Computed values

[r2SCAN+U] CrMn2O4 (C2/c, no. 15): stiffness coefficient c44 = 72.2 GPa, stiffness coefficient c55 = 67.8 GPa, stiffness coefficient c66 = 82.8 GPa, stiffness coefficient c15 = 0.3 GPa, stiffness coefficient c25 = 10.0 GPa, stiffness coefficient c35 = -4.9 GPa
[r2SCAN+U] FeNa3O3 (P21/c, no. 14): rms displacement of O along the a axis at 298 K = 0.101 Å, rms displacement of O along the b axis at 298 K = 0.105 Å, root mean square atomic displacement (O, ∥ c, 298 K) = 0.098 Å
[r2SCAN meta-GGA] delafossite CuAlO2 (R-3m), at 300 K: median mean free path of heat-carrying phonons = 84 nm, thermal-conductivity-weighted median phonon group velocity = 5.1 km/s, median relaxation time τ of the heat carriers = 15 ps
[r2SCAN shifted to the HSE06 gap] Na8P8O24·6H2O (P-1, no. 2): refractive index for 589 nm light polarised at an angle of 30° to the b-axis = 1.47, refractive index at 23° from [001] at a wavelength of 589 nm = 1.48, refractive index at 589 nm for light polarized at 29° to a = 1.50
[r2SCAN meta-GGA] ZrNiPdGa (F-43m): Ga 4s PDOS per atom integrated over occupied states = 1.2, centre of gravity of the occupied Ga 4s states with respect to the Fermi energy = -7.22 eV, Ga 4p PDOS per atom integrated over occupied states = 2.6, centre of gravity of the occupied Ga 4p states with respect to the Fermi energy = -3.25 eV
[r2SCAN meta-GGA] Ru-1212 (RuCu2GdSr2O8) (P4/mmm, no. 123), Mössbauer hyperfine parameters of 99Ru: Ru isomer shift relative to Ru metal = 0.02 mm/s, signed quadrupole coupling constant (QCC) of Ru = -0.99 mm/s, electric field gradient Vzz at Ru = -12.8 ×10²¹ V/m², Ru quadrupolar asymmetry parameter ηQ = 0.00
[r2SCAN meta-GGA] NbIrSi (F-43m), on the lattice of NbIrGe: computed smallest direct gap = 1.295 eV
[DFT (PBEsol)] In3Al2As5 (R3m), at 2 GPa: lowest ω_opt(Γ) (< 0 if imaginary) = 31.62 1/cm
[r2SCAN meta-GGA] Sn4Au6CaSr3 (R-3m, no. 166): electric field gradient Vzz at Ca = -0.16 ×10²¹ V/m², Ca quadrupolar asymmetry parameter ηQ = 0.00, absolute value of eQV_zz/h at the calcium nucleus = 0.156 MHz, highest NQR transition frequency for Ca = 0.033 MHz
[r2SCAN meta-GGA] Li3SF (Pm-3m, no. 221): density = 2.11 g/cc, energy relative to competing phases = 81 meV/atom, cohesive energy (E_coh) = 3.81 eV per atom
[r2SCAN+rVV10] MnN4H8Cl2 (C2/m): average atomic basin volume of manganese from Bader analysis = 10.8 Å^3, average atomic basin volume of nitrogen from Bader analysis = 11.8 Å^3, average atomic basin volume of hydrogen from Bader analysis = 3.2 Å^3, average atomic basin volume of chlorine from Bader analysis = 30.3 Å^3
[r2SCAN+rVV10] P4/mmm TaRu(101) on Pm-3m Ti3InN(100): separation work = 4.13 J m-2, smallest cross-interface atomic separation = 2.13 Å, ΔΦ (TaRu relative to Ti3InN) = 1.08 eV